MgHg$_3$Te$_4$ in I-42m by LDA -> unit cell volume 527.1 Å³, number of formula units Z 2, volume per atom 32.95 Å³